First-principles data

compound & space group & case & theory & longest distance from Mo to its first shell of neighbours [Å] & mean transverse strain [%] \\
\hline
MoO3-II & P21/m & -0.8% uniaxial strain along [010] & rVV10 & 1.951 & 0.418 \\